Calculations on Ca3Ga2N4 (C2/m) with r2SCAN yield a mean Bader effective charge QB of Ca of 1.46 e, a mean Bader effective charge QB of Ga of 1.42 e and a mean Bader effective charge QB of N of -1.81 e.
Calculations on SrAl2O4 (strontium aluminate) (Ama2) with r2SCAN yield a mean Bader effective charge QB of Sr of 1.67 e, a mean Bader effective charge QB of Al of 2.56 e and a mean Bader effective charge QB of O of -1.70 e.
With r2SCAN, we obtain for HfNiIrGa (I-4m2) a mean Bader effective charge QB of Hf of 1.68 e, a mean Bader effective charge QB of Ni of -0.34 e, a mean Bader effective charge QB of Ir of -1.57 e and a mean Bader effective charge QB of Ga of 0.22 e.
Calculations on C2H6ClCuN7 (P21/c) with r2SCAN+rVV10 yield a mean Bader effective charge QB of Cu of 1.10 e, a mean Bader effective charge QB of C of 0.22 e, a mean Bader effective charge QB of N of -0.34 e, a mean Bader effective charge QB of H of 0.20 e and a mean Bader effective charge QB of Cl of -0.32 e.
Calculations on AgInO(SeO4) (C2/c) with r2SCAN yield a mean Bader effective charge QB of Ag of 0.73 e, a mean Bader effective charge QB of In of 2.02 e, a mean Bader effective charge QB of Se of 2.95 e and a mean Bader effective charge QB of O of -1.14 e.
Calculations on La8P3SeS4 (R-3m) with r2SCAN+rVV10 yield a mean Bader effective charge QB of La of 1.63 e, a mean Bader effective charge QB of P of -1.85 e, a mean Bader effective charge QB of Se of -1.44 e and a mean Bader effective charge QB of S of -1.51 e.
With r2SCAN, we obtain for HfAuSi (Pnma) a mean Bader effective charge QB of Hf of 1.60 e, a mean Bader effective charge QB of Au of -1.35 e and a mean Bader effective charge QB of Si of -0.25 e.
Calculations on ErAu (Pm-3m) with r2SCAN yield a mean Bader effective charge QB of Er of 1.65 e and a mean Bader effective charge QB of Au of -1.65 e.